## Sr2Zn6Si3 (P-62m)
r²SCAN results
cell volume V: 210.9 Å³
number of formula units Z: 1

## ClLaO5ScSrY (P4/nmm, No. 129)
r²SCAN+rVV10 results
cell volume: 310.2 Å³
number of atoms in the cell: 20
volume per atom: 15.51 Å³

## Lu2PS (P4/mmm)
r²SCAN results
unit cell volume: 80.44 Å³
number of formula units Z: 1

## GdNb2O6 (P-1, No. 2)
r²SCAN+rVV10 results
unit-cell volume: 245.5 Å³
number of atoms in the cell: 18

## AlAs3Ga2 (P3m1, No. 156)
r²SCAN results
unit cell volume (Z = 1): 136.9 Å³
volume per atom: 22.82 Å³

## BaCaSr2Te4 (P2/m, No. 10)
MACE-MPA-0 (machine-learned potential) results
unit-cell volume: 306.4 Å³
number of formula units Z: 1

## AsIn2Sb (P4/nmm, No. 129)
AM05 results
unit-cell volume: 206.4 Å³
number of formula units Z: 2

## Chevrel-phase Mo6Se8Y
r²SCAN results
cell volume V (hexagonal axes, 45 atoms): 927.0 Å³

## Nb3S6Ti (P6_322, No. 182)
r²SCAN results
cell volume V (Z = 2): 364.4 Å³

## theta-TaN (P-6m2)
PW91 results
volume of the conventional unit cell: 21.84 Å³
number of atoms in the cell: 2

## Au3Cu3Sn2 (Amm2, No. 38)
GGA-PBEsol results
cell volume V (16 atoms): 264.7 Å³

## In8Pb2Tl (I4/mmm, No. 139)
r²SCAN results
cell volume V (22 atoms): 610.3 Å³

## Cl6HgPb2 (P-6, No. 174)
r²SCAN+rVV10 results
cell volume V (Z = 1): 220.8 Å³
volume per atom: 24.53 Å³

## AgAsIn2Te2 (I-4m2, No. 119)
r²SCAN+rVV10 results
unit-cell volume: 378.7 Å³
number of atoms in the cell: 12

## Cd6SeSTe4 (P3)
Stillinger-Weber (force field) results
unit-cell volume: 374.6 Å³
number of formula units Z: 1

## AgCuK2Te2 (P-6m2, No. 187)
GGA-PBEsol results
unit-cell volume: 177.7 Å³
number of formula units Z: 1

## La3SbTe2 (Immm, No. 71)
HISS+SOC results
conventional cell volume (12 atoms): 409.9 Å³
volume per atom: 34.16 Å³

## GaAlN2 (P3m1)
AM05 results
cell volume: 87.71 Å³
number of formula units Z: 2

## Al2OY4 (I4/mmm, No. 139)
HSE results
unit cell volume: 337.3 Å³
number of atoms in the cell: 14

## Al3CoCu2Hf2Zr (Amm2, No. 38)
PET-OMat-S (machine-learned potential) results
unit cell volume (18 atoms): 290.3 Å³

## S5SeZn6 (P3m1, No. 156)
GGA-PBEsol results
unit cell volume (12 atoms): 237.0 Å³

## Cu2Se3Si (Cm, No. 8)
GGA-PBEsol results
conventional cell volume (12 atoms): 245.6 Å³

## Zn3Cd3SeTe5 (P3m1)
GGA-PBEsol results
conventional cell volume: 360.1 Å³
number of atoms in the cell: 12

## AlB2-type B2Zr
r²SCAN results
conventional cell volume (3 atoms): 30.84 Å³
volume per atom: 10.28 Å³

## Ba2O6VZr (I4/mmm, No. 139)
r²SCAN+U results
conventional cell volume: 270.6 Å³
number of atoms in the cell: 20

## CsRbIn2Br4 (C2)
GGA-PBEsol results
unit cell volume: 623.7 Å³
number of formula units Z: 2
volume per atom: 38.98 Å³

## AcAlO3 (Pm-3m, No. 221)
HSE results
cell volume (Z = 1): 57.05 Å³

## CoNb2OsSn2 (I-42d, No. 122)
r²SCAN results
cell volume V: 453.6 Å³
number of formula units Z: 4

## Br5InK2 (C2, No. 5)
PET-MAD-S 1.6 (machine-learned potential) results
volume of the conventional unit cell (Z = 2): 636.9 Å³

## C5Si4Sn (I-4m2, No. 119)
PET-MAD-S 1.6+D3(BJ) (machine-learned potential) results
cell volume: 225.4 Å³
number of formula units Z: 2

## MgAu2ZnSn (P3m1)
HSE results
cell volume (Z = 1): 99.70 Å³

## C17H19ClO (P-1, No. 2)
r²SCAN+rVV10 results
unit cell volume: 685.5 Å³
number of formula units Z: 2
volume per atom: 9.020 Å³